Calculated properties

| Crystal | Theory | Volume of the conventional unit cell (10 atoms) [Å³] |
|---|---|---|
| orthorhombic BaTiO3 | PET-OMAD-S+D3(BJ) (machine-learned potential) | 124.0 |